formula	space group	system	theory	remark	result
Si5C	P3m1	-0.8% biaxial strain in the (0001) plane	MACE-MPA-0 (machine-learned potential)	without LO-TO splitting	highest-frequency Γ mode without LO–TO splitting 641 cm^-1
ScCa2TaO6	Fm-3m, No. 225	-	DD-r²SCANH	-	calculated band gap 5.53 eV